PrBr₂Cl in P2₁/m; hybrid DFT (HSE06) (remark: 4f levels left out); calculated band gap: 4.7 eV
P4/nmm ZrSiSe(001) on I4/mcm TlInTe2(110); r2SCAN+rVV10 with HSE06 band edges (remark: this method failed a lab check: a barrier's change between two metals on one substrate); n-SBH: 0.957 eV; p-SBH: -0.0447 eV
Ni6B2P in Immm; DFT (r2SCAN); imaginary part of the interband dielectric function at 0.5 eV: 97; imaginary part of the interband dielectric function at 0.75 eV: 71; imaginary part of the interband dielectric function at 1 eV: 41; imaginary part of the interband dielectric function at 1.25 eV: 27; imaginary part of the interband dielectric function at 1.5 eV: 23; imaginary part of the interband dielectric function at 2 eV: 18
NbWAl₆ in C2/m, neutral Al-site vacancy (V_Al) (next to 8 Al, 2 Nb and 2 W), pure-element reservoirs, 24-atom supercell; optB88-vdW (remark: doubtful: it includes the strain energy of another functional's geometry); E_f: 0.5 eV
Ca3Y3MnS8 in R-3m; DFT (r2SCAN); C11: 127 GPa; C12: 37.9 GPa; C13: 44.7 GPa; C33: 107 GPa; C44: 51.8 GPa; C14: -15.0 GPa
Eu₃P₃N₇ in P2/c; r2SCAN shifted to the HSE06 gap; refractive index at 589 nm for light polarized along b: 2.45; refractive index n for 589 nm light polarised almost normal to the a–b plane: 2.51; refractive index at 589 nm for light polarized at 7° to a: 2.62
ordered SrSe₀.₂S₀.₈ in C2/m, S-site vacancy (V_S), 4i site at (0.4, 0, 0.1), under the growth conditions most favorable for the defect; r2SCAN+rVV10 with HSE06 band edges (remark: further charges may be stable); formation energy (E_F = E_g/2): -0.66 eV
La₅InTe₈ in I-4; r2SCAN+rVV10 and r2SCAN (remark: signs depend on the cell's orientation); piezoelectric stress constant (e14): -0.27 C/m²; piezoelectric stress constant (e15): -0.13 C/m²; piezoelectric stress constant (e31): -0.01 C/m²; piezoelectric stress constant (e36): -0.24 C/m²
Th₂Co in C2/m; DFT (r2SCAN); thorium 6d occupation number per atom: 2.9; centroid of the occupied Th 6d PDOS (E_F = 0): -1.92 eV; thorium 5f occupation number per atom: 0.5; centroid of the occupied Th 5f PDOS (E_F = 0): -1.28 eV; cobalt 3d occupation number per atom: 7.9; centroid of the occupied Co 3d PDOS (E_F = 0): -1.86 eV
tetragonal ZrO₂, Mo replacing Zr (Mo_Zr); hybrid DFT (HSE06); (-/2-) level relative to the valence band maximum: 5.35 eV; (-/2-) level's depth below the conduction band minimum: 0.36 eV
TlMgSbBr6 in P312, at 0.5 GPa; DFT (r2SCAN); calculated direct band gap: 3.011 eV
Sc₅ZrN₆ in C2/m; DFT (r2SCAN); shear elastic modulus: 173 GPa; Young's modulus E: 412 GPa; Poisson ratio: 0.19; density: 4.83 g/cm³; K: 222 GPa; universal anisotropy index A^U: 0.01
La2Ti2O5S2 in I4/mmm, electrons; r2SCAN + SOC (remark: The undoped crystal's own electrons and holes change the coefficient by 10 μV/K or more up to 10¹⁸ per cm³ at 900 K, and the second set's often at heavier doping and lower temperature too. Those values hang on the gap, and on giving electrons and holes the same relaxation time. r2SCAN usually makes a gap too narrow. HSE06 gives these bands a gap of 1.98 eV); Seebeck coefficient at 300 K and a carrier concentration of 1e+18 cm⁻³: -568 uV/K; Seebeck coefficient at 300 K and a carrier concentration of 1e+19 cm⁻³: -370 uV/K; Seebeck coefficient at 300 K and a carrier concentration of 1e+20 cm⁻³: -178 uV/K; Seebeck coefficient at 300 K and a carrier concentration of 1e+21 cm⁻³: -32 uV/K
W₃Te₂Se₂S₂ in P3m1; hybrid DFT (HSE06); calculated band gap: 0.2 eV
ordered Cd₀.₇₅Hg₀.₂₅Se in Pm-3m; DFT (r2SCAN); average volume per atom: 23 Å³ per atom
InBi on Ge(111); DFT (r2SCAN); interface energy: 0.44 J m-2
MgIn₂Se₂Te₂ in C2; DFT-PBEsol; average volume per atom: 31 Å³ per atom
SrMg₃Ag₉ in C2/m; DFT (r2SCAN); imaginary part of the interband dielectric function at 0.5 eV: 105; imaginary part of the interband dielectric function at 0.75 eV: 74; imaginary part of the interband dielectric function at 1 eV: 45; imaginary part of the interband dielectric function at 1.25 eV: 30; imaginary part of the interband dielectric function at 1.5 eV: 18; imaginary part of the interband dielectric function at 2 eV: 6.9
Y3CuGeSe7 in P63, electrons; HSE06 + SOC; maximum S²σ/τ at 300 K for abs(S) ≥ 100 μV/K: 6.1 ×10¹⁰ W/(m K² s)
CdGaSbSe in R3m, Se-site vacancy (V_Se); r2SCAN+rVV10 with HSE06 band edges; N_unpaired (q = 0): 0.00; N_unpaired (q = -1): 1; N_unpaired (q = -2): 0.00
Tb₅Ag₂Bi in I4/mcm; DFT (r2SCAN); density: 9.25 g/cm³; energy relative to competing phases: 16 meV/atom; density of states at the Fermi energy: 0.85 per eV per atom
6H-ZnS, Zn-on-S antisite (Zn_S), Wyckoff site 2b, x = 1/3, y = 2/3, z = 0.96; r2SCAN with HSE06 band edges (remark: further charges may be stable); (2+/+) level relative to the valence band maximum: 1.75 eV; (2+/+) level's depth below the conduction band minimum: 1.65 eV; (+/0) level relative to the valence band maximum: 1.97 eV; (+/0) level's depth below the conduction band minimum: 1.42 eV; (0/-) level relative to the valence band maximum: 2.80 eV; (0/-) level's depth below the conduction band minimum: 0.59 eV
MgTi2Ga2 in P4/mbm; DFT (r2SCAN); unscreened Drude plasma energy: 1.64 eV; unscreened plasma energy (minimum over polarisation directions): 1.56 eV; lowest plasmon excitation energy: 14.90 eV; negative of the ratio of the real to the imaginary part of the permittivity at 633 nm: 0.02; fraction of incident sunlight absorbed by an opaque specimen: 45 %; T_vis of a 10 nm film: 25 %
Pt5ZnP in P4/mmm; DFT (r2SCAN); K_0: 234 GPa
Ni4CuZn5 in P4/mmm; DFT (r2SCAN); nickel 3d occupation number per atom: 9.1; centroid of the occupied Ni 3d PDOS (E_F = 0): -1.80 eV; copper 3d occupation number per atom: 9.8; centroid of the occupied Cu 3d PDOS (E_F = 0): -3.45 eV; zinc 3d occupation number per atom: 10; centroid of the occupied Zn 3d PDOS (E_F = 0): -7.53 eV
Rb₂Zn₂O₃ in P2₁/m, Li replacing Zn (Li_Zn); the study of a defect (r2SCAN, against HSE06's band edges, with one trapped carrier's self-interaction removed); dopant E_form (mid-gap Fermi level): 0.18 eV
ordered AgSn₀.₅Si₀.₅S₂ in Pmn2₁; DFT (r2SCAN); C44: 4.5 GPa; C55: 15.7 GPa; C66: 10.8 GPa
AlPSnS in P3m1; DFT (LDA); average volume per atom: 23 Å³ per atom
Mg₃RhIn₃Ge₂ in P-62m; DFT (r2SCAN); calculated band gap: 0.0 eV
Ba₃Cd₂As₄ in C2/m; r2SCAN+rVV10; As–As nearest-neighbor distance: 2.48 angstrom; NN Cd–As separation: 2.74 angstrom; NN Ba–As separation: 3.28 angstrom
C₂₄H₂₄N₁₀O₈Zn in P-1; r2SCAN+rVV10; E above hull: 366 meV/atom; E_coh per atom: 4.81 eV per atom; density: 1.69 g/cm³
Y7TaPd40Sn8 in I4/mmm; DFT-PBEsol; magnetic moment: 0.0 Bohr magnetons per atom